r2SCAN gives BaSr4Au2O8 [I4/mmm] an energy above hull (E_hull) of 0.0 meV atom⁻¹, a cohesive energy Ec of 4.78 eV atom⁻¹, a crystal density of 7.16 g/cm³ and a formation energy per atom including spin-orbit coupling of -2.205 eV atom⁻¹.
r2SCAN shifted to the HSE06 gap gives α-B6O a photon energy at which the direct absorption coefficient reaches 1 μm⁻¹ of 4.83 eV, a computed onset energy in excess of the band gap Eg of 2.03 eV, a photon energy at which the direct absorption coefficient reaches 10 μm⁻¹ of 5.39 eV, a direct contribution to the absorption coefficient at 589 nm of 0.00 per μm and a limiting efficiency of a 0.5-micrometre-thick solar cell based on the direct absorption spectrum of 0.1 %.
r2SCAN+rVV10 and r2SCAN gives MgGaAlTeSe3 [P1] a conduction-band Fröhlich electron–phonon coupling constant of 0.541, a polaronic binding energy of a conduction electron of 19 meV, an electron-polaron mass m_pol of 0.27 m₀ and an averaged LO-phonon energy ELO of 34 meV.
r2SCAN gives EuRhF6 [Fm-3m] an energy above hull (E_hull) of 77 meV atom⁻¹, a cohesive energy Ec of 4.44 eV atom⁻¹ and a crystal density of 4.12 g/cm³.
When Au (Fm-3m) is measured, the density is 19 g/cm³ (298 K) and the cohesive energy is 3.81 eV per atom (0 K). r2SCAN gives Au [P4_132] a crystal density of 18.07 g/cm³, a formation energy with respect to competing phases of 65 meV atom⁻¹, a cohesive energy Ec of 3.36 eV atom⁻¹ and a density of states at the Fermi energy of 0.29 per eV per atom.
r2SCAN predicts that Ti5Pd2NiSi8 [Pm] has a N(E) within ~0.4 eV of EF of 0.420 states/eV per atom.
r2SCAN+SOC predicts that electrons in SrAg4Sb2 [R-3m] (remark: The undoped crystal's own electrons and holes change the coefficient by 10 μV/K or more up to 10²¹ per cm³ at 300 K, up to 10²¹ at 600 K and up to 10²¹ at 900 K, and the second set's often at heavier doping and lower temperature too. Those values hang on the overlap, and on giving electrons and holes the same relaxation time. r2SCAN can close a real gap. HSE06 gives these bands no gap) has a thermopower S with 1e+18 carriers/cm³ at 900 K of -28 μV/K, a thermopower S with 1e+19 carriers/cm³ at 900 K of -28 μV/K, a thermopower S with 1e+20 carriers/cm³ at 900 K of -30 μV/K and a thermopower S with 1e+21 carriers/cm³ at 900 K of -35 μV/K.
r2SCAN predicts that Ca3Mg2Zn [P4/mmm] has a computed E_gap of 0.00 eV.
r2SCAN+rVV10 with HSE06 band edges gives bismuth selenide (0001) (R-3m) with a lanthanum fluoride selenide (0001) (P6_3/mmc) overlayer a hole barrier from LaSeF into Bi2Se3 of 0.85 eV.
r2SCAN predicts that InAl4N2P3 [R3m] ((10-10)-plane biaxial strain: +3%, cell clamped out of plane) has a lowest optical phonon frequency at Γ (imaginary shown as negative) of 61.01 cm^-1.
MACE-MPA-0 (machine-learned potential) predicts that Sr2RhZnN [P4/mmm] has a V/N of 23.0 Å³ per atom.
r2SCAN gives Pd3PtGe [C2/m] a ħω_p of 4.59 eV, a root mean square (RMS) electron velocity on the Fermi surface of 5.16 ×10⁵ m/s, an interconnect figure of merit ρλ of 13.0 ×10⁻¹⁶ Ω m², an ωp,min of 3.61 eV, a largest intraband plasma frequency of 5.30 eV and a product of bulk resistivity and mean free path (ρ0λ) along the optimal axis of 9.24 ×10⁻¹⁶ Ω m².